Simulation summary

Within r²SCAN, Ta5Cu [#65] is found to have a Re εr at 633 nm wavelength of -7.3 and an imaginary relative permittivity (2nk) at 633 nm of 20. Sc4Te3Se [#65] was studied in r²SCAN, where its density of states at the Fermi level equals 0.62 per eV per atom. Within r²SCAN, La2MgPtO6 [P21/c] (at 300 K) is found to have a median phonon mean free path for heat conduction of 58 nm, a κ-weighted median phonon speed of 2.9 km s⁻¹ and a κ-weighted median phonon relaxation time of 16 ps. Within r²SCAN+rVV10, BiSc4Te3 [Cmmm] is found to have a crystallographic density Dx of 6.27 g/cm3, an energy relative to the most stable decomposition products of 61 meV per atom, an atomisation energy per atom of 4.55 eV per atom and an electronic DOS g(EF) of 0.64 per eV per atom. Ag5FI4 [#139] was studied in r²SCAN, where its volume per atom equals 28 Å^3/atom. Within r²SCAN, Cu3TaTeSe2S [Cm] (at 600 K) is found to have a phonon thermal conductivity of 2.1 W m-1 K-1, a kL (no isotope scattering) of 2.1 W m-1 K-1, a lattice thermal conductivity of a polycrystal with 100 nm grains of 1.4 W m-1 K-1, a thermal diffusivity due to phonons of 1.2 mm²/s, a CV of 1.76 MJ/(m³ K) and a heat-capacity-weighted relative anharmonic linewidth (% of phonon frequency) of 5.9. BaAuCuGe2 [#119] was studied in PET-OMat-S (machine-learned potential), where its elastic tensor component C44 equals 7.52 GPa, its isotropic Poisson ratio (VRH) equals 0.382, its vL (polycrystal) equals 3.208 km s⁻¹, its transverse sound velocity vt of the polycrystalline aggregate equals 1.401 km s⁻¹ and its elastic-constant Debye temperature TD equals 167.8 K. The point defect As_P in a sheet of NaAlP2Se6 (25% As doping) was studied in HSE06, where its ionization energy equals 6.7 eV. Ba6RhAg2As [#14] was studied in r²SCAN, where its formation energy relative to the convex hull equals 95 meV per atom, its atomisation energy per atom equals 3.06 eV per atom and its crystallographic density Dx equals 4.86 g/cm3. Within r²SCAN+rVV10, P6/mmm NbB2(0001) on P-3m1 La2O2Se(0001) (remark: this method failed a lab check: work of separation) is found to have a W_sep of 1.88 J m-2. AgPH2Se4 [#1] was studied in r²SCAN, where its conduction-band density-of-states effective mass equals 2.2 mₑ, its NC (300 K) equals 8.4e+19 cm⁻³, its energy separation to the next conduction band equals 1.03 eV, its hole effective mass mh* equals 1.7 mₑ, its density-of-states mass md* for holes equals 2.6 mₑ and its valence-band effective DOS at 300 K equals 1.1e+20 cm⁻³. Cs2NaCuCl6 [#225] was studied in r²SCAN+rVV10, where its enthalpy of formation equals -1.7 eV per atom.